Calculated properties

[PET-MAD-S 1.6 (machine-learned potential)] Pb6Cd4Se4TeS5 (Pm): cell volume V = 521.0 Å³, number of formula units Z = 1